Simulation summary

- Nb2Ti2CN3 (110) (P4mm), 8.7 Å thin film: PBEsol+DMFT Sommerfeld constant 8.664 mJ/(mol K²)
- HfTiMo2 (Fm-3m): PBEsol+DMFT Sommerfeld constant 17.208 mJ/(mol K²)
- Ti2Nb (P21/m): r²SCAN energy above the ground-state hull 60 meV per atom, cohesive energy of the solid 5.21 eV atom⁻¹, total density of states (TDOS) at E_F 1.17 per eV per atom, bare electronic specific heat coefficient γ 8.25 mJ/(mol K²), mass density 5.96 g/cm³
- GeO2 (Pna21): PET-OMAD-S (machine-learned potential) frequency of the lowest Γ-point optical mode (negative values denote imaginary frequencies) 85.17 cm⁻¹, average linear CTE at room temperature 2.967 ppm/K, Gruneisen gamma at room temperature 0.096, C_p at room temperature 53.49 J/(mol K), S at 298.15 K 60.72 J/(mol K) [experiment: GeO2 (amorphous): linear thermal expansion coefficient = 6.3 10⁻⁶/K, Grüneisen parameter = 0.2 (293 K); GeO2 (phase not stated): standard entropy = 55.3 J/(mol K) (298 K); GeO2 (trigonal, C8 type, P3121): heat capacity = 52.09 J/(mol K) (298 K)]
- Nd(HCO2)3 (R3m): r²SCAN vib. entropy (50 K) 13 J/(mol K), vib. entropy (100 K) 56 J/(mol K), vib. entropy (200 K) 140 J/(mol K), vib. entropy (298 K) 205 J/(mol K), vib. entropy (600 K) 348 J/(mol K), vib. entropy (1000 K) 478 J/(mol K)
- Sc4Rh2CuIn (R-3m): r²SCAN energy above the ground-state hull 85 meV per atom, cohesive energy of the solid 4.83 eV atom⁻¹, total density of states (TDOS) at E_F 0.55 per eV per atom, bare electronic specific heat coefficient γ 10.40 mJ/(mol K²), mass density 6.48 g/cm³
- Ca4Cu5Si3 (Cm): r²SCAN energy above the ground-state hull 24 meV per atom, cohesive energy of the solid 3.83 eV atom⁻¹, total density of states (TDOS) at E_F 0.29 per eV per atom, bare electronic specific heat coefficient γ 8.0 mJ/(mol K²), mass density 4.26 g/cm³
- Mn2CSb (P63/mmc): PBEsol+DMFT Sommerfeld constant 39.164 mJ/(mol K²)
- InCuPd2 (P4/mmm): GGA-PBEsol frequency of the lowest Γ-point optical mode (negative values denote imaginary frequencies) 114.0 cm⁻¹, average linear CTE at room temperature 12.67 ppm/K, Gruneisen gamma at room temperature 2.308, C_p at room temperature 99.04 J/(mol K), S at 298.15 K 147.84 J/(mol K)
- AgCd2Nb (P4/mmm): PBEsol+DMFT Sommerfeld constant 5.928 mJ/(mol K²)
- SrZrSi3O9 (P-6c2): r²SCAN vib. entropy (50 K) 17 J/(mol K), vib. entropy (100 K) 59 J/(mol K), vib. entropy (200 K) 153 J/(mol K), vib. entropy (298 K) 234 J/(mol K), vib. entropy (600 K) 423 J/(mol K), vib. entropy (1000 K) 585 J/(mol K)
- amorphous Hf56Zr32Al12 oxynitride with 11% N: r2SCAN+rVV10 (remark: a learned potential made the glass) vibrational entropy at room temperature 2.32 k_B per atom, zero-point energy (ZPE) 70.2 meV per atom
- Co3Cr (Pm-3m): PBEsol+DMFT Sommerfeld constant 19.912 mJ/(mol K²)
- VK3O3S (P21/m): r²SCAN vib. entropy (50 K) 28.8 J/(mol K), vib. entropy (100 K) 86.4 J/(mol K), vib. entropy (200 K) 177.6 J/(mol K), vib. entropy (298 K) 240.8 J/(mol K), vib. entropy (600 K) 366.4 J/(mol K), vib. entropy (1000 K) 464.8 J/(mol K)
- YScAsSe (R3m): r²SCAN energy above the ground-state hull 84 meV per atom, cohesive energy of the solid 5.18 eV atom⁻¹, total density of states (TDOS) at E_F 0.59 per eV per atom, bare electronic specific heat coefficient γ 5.52 mJ/(mol K²), mass density 5.27 g/cm³
- Ti2Se3Te (P-6m2): PBEsol+DMFT Sommerfeld constant 5.172 mJ/(mol K²)
- W2Sr3N6 (I4/mmm): r²SCAN energy above the ground-state hull 0.0 meV per atom, cohesive energy of the solid 5.61 eV atom⁻¹, total density of states (TDOS) at E_F 0.10 per eV per atom, bare electronic specific heat coefficient γ 2.5 mJ/(mol K²), mass density 7.27 g/cm³, ΔE_f with SOC -1.053 eV atom⁻¹
- CuPt3Co2 (P4/mmm): PBEsol+DMFT Sommerfeld constant 104.70 mJ/(mol K²)
- MoSrPO2 (P4/mmm), pressurized to 8 GPa: PBEsol+DMFT Sommerfeld constant 4.450 mJ/(mol K²)
- Al3Fe2Ca (P4/mmm), strained +2.25% in shear between [110] and [001]: PBEsol+DMFT Sommerfeld constant 64.32 mJ/(mol K²)
- melt-quenched amorphous As44Se36Si20: r2SCAN+rVV10 (remark: a learned potential made the glass) vibrational entropy at room temperature 4.29 k_B per atom, zero-point energy (ZPE) 35.1 meV per atom
- Y4N2SeS2 (C2/m): r²SCAN vib. entropy (50 K) 18.0 J/(mol K), vib. entropy (100 K) 70.2 J/(mol K), vib. entropy (200 K) 169.2 J/(mol K), vib. entropy (298 K) 243.0 J/(mol K), vib. entropy (600 K) 388.8 J/(mol K), vib. entropy (1000 K) 500.4 J/(mol K)
- Rh6IrPt5 (Immm): r²SCAN energy above the ground-state hull 16 meV per atom, cohesive energy of the solid 5.70 eV atom⁻¹, total density of states (TDOS) at E_F 1.48 per eV per atom, bare electronic specific heat coefficient γ 42.0 mJ/(mol K²), mass density 17.16 g/cm³, ΔE_f with SOC -0.032 eV atom⁻¹
- Zr5Ge4 (P63/mcm): r²SCAN energy above the ground-state hull 36 meV per atom, cohesive energy of the solid 5.77 eV atom⁻¹, total density of states (TDOS) at E_F 0.42 per eV per atom, bare electronic specific heat coefficient γ 9.00 mJ/(mol K²), mass density 7.22 g/cm³
- InZrHfC (R3m): r²SCAN energy above the ground-state hull 21 meV per atom, cohesive energy of the solid 6.32 eV atom⁻¹, total density of states (TDOS) at E_F 0.23 per eV per atom, bare electronic specific heat coefficient γ 2.12 mJ/(mol K²), mass density 9.15 g/cm³, ΔE_f with SOC -0.808 eV atom⁻¹
- B2 RuGa (Pm-3m): r²SCAN average linear CTE at room temperature 10.82 ppm/K, Gruneisen gamma at room temperature 2.499, C_p at room temperature 49.34 J/(mol K), S at 298.15 K 65.60 J/(mol K)
- ZnPd7P2 (I4/mmm): r²SCAN energy above the ground-state hull 28 meV per atom, cohesive energy of the solid 4.19 eV atom⁻¹, total density of states (TDOS) at E_F 0.36 per eV per atom, bare electronic specific heat coefficient γ 8.5 mJ/(mol K²), mass density 9.72 g/cm³
- AlOsMn (P4/nmm): PBEsol+DMFT Sommerfeld constant 11.295 mJ/(mol K²)
- Ba2PdBi6 (P-3m1): r2SCAN+rVV10 energy above the ground-state hull 78 meV per atom, cohesive energy of the solid 3.23 eV atom⁻¹, total density of states (TDOS) at E_F 0.76 per eV per atom, bare electronic specific heat coefficient γ 16.02 mJ/(mol K²), mass density 9.48 g/cm³, ΔE_f with SOC -0.563 eV atom⁻¹
- InFe2Zr2 (Cmmm): r²SCAN energy above the ground-state hull 128 meV per atom, cohesive energy of the solid 4.79 eV atom⁻¹, total density of states (TDOS) at E_F 0.58 per eV per atom, bare electronic specific heat coefficient γ 6.85 mJ/(mol K²), mass density 7.44 g/cm³
- In3Ga2Sn4 (C2/c): r²SCAN energy above the ground-state hull 101 meV per atom, cohesive energy of the solid 2.78 eV atom⁻¹, total density of states (TDOS) at E_F 0.36 per eV per atom, bare electronic specific heat coefficient γ 7.65 mJ/(mol K²), mass density 6.68 g/cm³, ΔE_f with SOC 0.102 eV atom⁻¹
- RhCoGe (Pnma), double counting: fixed, bands: r2scan, kelvin: 600: r2SCAN+DMFT at 600 K with a fixed double counting magnetic-ion PDOS normalized to the total DOS at the poorer DMFT gap edge (0 when the gap is absent or determined by a wide band) 0.00 %, electronic heat capacity coefficient by DMFT 10.5 mJ/(mol K²)